* BaGeSi in P-6m2, no. 187: r²SCAN formation energy per atom -0.4 eV per atom